Computed values

With r²SCAN+rVV10, we obtain for C7H13O8N [P1, triclinic] an elastic constant (C11) of 43.7 GPa, an elastic constant (C12) of 26.0 GPa, an elastic constant (C13) of 17.2 GPa, an elastic constant (C22) of 52.3 GPa, an elastic constant (C23) of 17.7 GPa and an elastic constant (C33) of 29.8 GPa. With r2SCAN meta-GGA, we obtain for La2NiRhB2N2 [P-4m2] an elastic constant (C11) of 243 GPa, an elastic constant (C12) of 127 GPa, an elastic constant (C13) of 126 GPa, an elastic constant (C33) of 271 GPa, an elastic constant (C44) of 71.8 GPa and an elastic constant (C66) of 117 GPa.